- BiCu2I5 [I4/m]: r²SCAN+rVV10 density 5.93 g/cm3, signed distance to the hull of all other phases (positive above) 60 meV per atom, cohesive energy per atom 2.55 eV/atom
- Cs2TlSrBr5 [Cmc21]: r²SCAN density 4.19 g/cm3, signed distance to the hull of all other phases (positive above) 47 meV per atom, cohesive energy per atom 3.22 eV/atom